* SnFe3 (P6_3/mmc): PBEsol+DMFT electronic heat capacity coefficient 146.60 mJ/(mol K²)
* In3AlRh2Cu2Fe4Hf4 (Fmm2), -1% biaxial strain in the (001) plane: PBEsol+DMFT electronic heat capacity coefficient 46.90 mJ/(mol K²)
* Al2Fe4TiHf (P4/mmm), 1 + 1 superlattice: PBEsol+DMFT electronic heat capacity coefficient 48.656 mJ/(mol K²)
* CoSmSb2 (P4/nmm): PBEsol+DMFT electronic heat capacity coefficient 17.704 mJ/(mol K²)
* HfV2SnS8 (P2/m): PBEsol+DMFT electronic heat capacity coefficient 60.02 mJ/(mol K²)
* CuRhZrSi2(100) (I-4m2), 3.7 Å film: PBEsol+DMFT electronic heat capacity coefficient 9.265 mJ/(mol K²)
* V2Sn3Se10 (C2/m): PBEsol+DMFT electronic heat capacity coefficient 65.04 mJ/(mol K²)
* 211 MAX phase AlV2C: PBEsol+DMFT electronic heat capacity coefficient 7.344 mJ/(mol K²); vs observed: Sommerfeld coefficient = 9.08 mJ/(mol K²) (MAX phase, low-temperature heat capacity)
* Pt7Co (I4/mmm): PBEsol+DMFT electronic heat capacity coefficient 99.68 mJ/(mol K²)
* Au5Mo3 (Cmmm): PBEsol+DMFT electronic heat capacity coefficient 25.032 mJ/(mol K²)
* FeMn (Cmmm): PBEsol+DMFT electronic heat capacity coefficient 14.380 mJ/(mol K²)
* CoLaBN(100) (P4/nmm), 5.5 Å film: PBEsol+DMFT electronic heat capacity coefficient 4.100 mJ/(mol K²)